formula & space group & case & method & remark & result \\
\hline
BiTa$_3$(PO$_4$)$_6$ & R3 & - & r²SCAN & - & DOS effective mass m$_d$* of the conduction band 6.9 m_0; conduction-band effective DOS at 300 K 4.6e+20 cm^-3; energy separation to the next conduction band 0.00 eV; effective mass (holes) 22 m_0; m$_{dh}$* 15 m_0; N$_v$ at 300 K 1.5e+21 cm^-3 \\
baddeleyite-type NbON & P21/c & electrons & HSE06 + spin-orbit coupling & - & absolute Seebeck coefficient S(T = 300 K) at doping level N = 1e+18 cm⁻³ -531 μV K⁻¹; absolute Seebeck coefficient S(T = 300 K) at doping level N = 1e+19 cm⁻³ -336 μV K⁻¹; absolute Seebeck coefficient S(T = 300 K) at doping level N = 1e+20 cm⁻³ -169 μV K⁻¹; absolute Seebeck coefficient S(T = 300 K) at doping level N = 1e+21 cm⁻³ -93 μV K⁻¹ \\
Ca3NbO4 & P2/c & - & HSE06 & - & enthalpy of formation -2.54 eV per atom \\
MnFe & Cmme & - & GGA-PBEsol & - & computed E$_{gap}$ 0.00 eV \\
non-crystalline InGaZnO (atomic ratio In:Ga:Zn:O = 14.3:14.3:14.3:57.1) & - & Re atom occupying an In site, mean value for the sites sampled & r²SCAN & the same calculation in HSE06 failed its lab check; a learned potential made the glass; only 2 of 6 sites gave a value & (+1/0) defect level above the top of the valence band 2.19 eV; (+2/0) defect level above the top of the valence band 2.16 eV \\
ilmenite-type MgGeO3 & R-3 & O vacancy, in the growth that favours it most & r2SCAN with HSE06 band edges & - & defect formation energy at the valence band maximum (q = +2) -3.77 eV; defect formation energy at the valence band maximum (q = +1) -0.64 eV; defect formation energy at the valence band maximum (q = 0) 2.65 eV; defect formation energy at the valence band maximum (q = -1) 8.36 eV; defect formation energy at the valence band maximum (q = -2) 14.30 eV \\
C$_{28}$H$_{20}$CuN$_6$O$_8$S$_2$ & P$\bar{1}$ & - & r2SCAN+rVV10 & - & average Bader volume of Cu 10.6 Å³; average Bader volume of C 10.0 Å³; average Bader volume of O 16.6 Å³; average Bader volume of N 12.1 Å³; average Bader volume of H 5.7 Å³; average Bader volume of S 26.9 Å³ \\
Ba$_2$Rh$_4$InSn & P$\bar{3}$m1 & - & r²SCAN & - & ε$_2$ at 0.5 eV excluding the intraband (Drude) term 67; ε$_2$ at 0.75 eV excluding the intraband (Drude) term 41; ε$_2$ at 1 eV excluding the intraband (Drude) term 31; ε$_2$ at 1.25 eV excluding the intraband (Drude) term 22; ε$_2$ at 1.5 eV excluding the intraband (Drude) term 15; ε$_2$ at 2 eV excluding the intraband (Drude) term 11 \\
Sr$_2$Bi & I4/mmm & electrons as charge carriers & HSE06 + spin-orbit coupling & - & absolute Seebeck coefficient S(T = 300 K) at doping level N = 1e+18 cm⁻³ 4 μV K⁻¹; absolute Seebeck coefficient S(T = 300 K) at doping level N = 1e+19 cm⁻³ 1 μV K⁻¹; absolute Seebeck coefficient S(T = 300 K) at doping level N = 1e+20 cm⁻³ -29 μV K⁻¹; absolute Seebeck coefficient S(T = 300 K) at doping level N = 1e+21 cm⁻³ -25 μV K⁻¹ \\
Ba$_2$BiFeO$_6$ & Fm$\bar{3}$m & - & r2SCAN+U & - & DOS effective mass m$_d$* of the conduction band 0.24 m_0; conduction-band effective DOS at 300 K 3e+18 cm^-3; energy separation to the next conduction band of the same spin 1.40 eV; effective mass (holes) 0.69 m_0; m$_{dh}$* 1.8 m_0; N$_v$ at 300 K 5.9e+19 cm^-3 \\
ZrPd$_2$(110) & I4/mmm & - & r²SCAN & - & surface energy per unit area 1.51 J/m^2 \\
CaB$_{12}$Cl$_{12}$ & C2/c & - & r2SCAN+rVV10 & - & average Bader volume of Ca 14.7 Å³; average Bader volume of B 5.7 Å³; average Bader volume of Cl 30.7 Å³ \\
Sc$_3$In$_3$Ga$_2$N$_8$ & P2/m & biaxial ε$_∥$ = -2.4%, (010) plane & HSE06 & - & computed E$_{gap}$ 2.49 eV \\
Li$_7$B$_{18}$Cl & Amm2 & - & r²SCAN & - & electric field gradient V$_{zz}$ at Cl 2.71 ×10²¹ V/m²; η of the EFG at Cl 0.18; size of the Cl NMR quadrupolar coupling C$_Q$ 5.35 MHz; frequency of the uppermost Cl NQR line 2.69 MHz \\
La2Au3Zn & Fmmm & neutral Zn vacancy & r²SCAN & - & ΔM$_{tot}$ per vacancy 0.00 μ_B \\
Cd$_4$TeSe$_3$ & P$\bar{4}$3m & - & DD-RSH-CAM with spin-orbit coupling & - & computed bandgap difference (lowest direct − fundamental, DD-RSH-CAM) 0.00 eV \\
C$_5$H$_4$N$_2$O$_5$Pb(001) & P2$_1$/c & outermost layer H (out of PbH$_2$O), subsurface H (out of PbH$_2$O), O (out of CO$_2$N), H (out of CHON), CON (out of CHON), C$_3$O, CON (out of CO$_2$N), H, PbHO (out of PbH$_2$O), PbHO (out of PbH$_2$O) and H & r2SCAN+rVV10 & - & vertical relaxation of surface hydrogen (negative towards the centre of the slab) -0.18 Å \\
P4$_2$/mnm MgF$_2$(110) with an Immm Nb$_3$B$_4$(001) overlayer & - & - & r2SCAN+rVV10 & - & minimum interfacial distance 2.17 Å; interface dipole -0.04 eV \\
Mg$_{14}$CrSb & P$\bar{6}$m2 & - & r²SCAN & - & total magnetic moment per atom 0.00 μB per atom \\
Li$_{16}$Ba$_3$Te$_{11}$ & R$\bar{3}$m & - & r2SCAN+rVV10 & - & density 3.94 g/cm³; decomposition energy (negative if stable) 12 meV/atom; cohesive energy E$_c$ 3.35 eV per atom \\
TiRu2PtAl2 & Cmmm & - & optPBE-vdW & without LO-TO splitting & ω$_{max}$(Γ) 332 cm⁻¹ \\
ScCu$_2$GaO$_4$ & P$\bar{3}$m1 & biaxial ε$_∥$ = +2.25%, (0001) plane & r²SCAN & - & computed minimum direct band gap 1.796 eV \\
Cs2Ca2BiAs & P4mm & - & r2SCAN+rVV10 & - & m$_n$* parallel to the (001) plane 0.21 m_0; effective electron mass in the c direction 0.25 m_0 \\
Ra2PbHfO6 & Fm-3m & - & r2SCAN shifted to the HSE06 gap & - & direct absorption edge (α = 10 μm⁻¹) 4.27 eV; optical absorption coefficient for vertical transitions at a wavelength of 589 nm 0.00 per μm; ideal PCE at 0.5 μm absorber thickness (direct transitions only) 0.4 % \\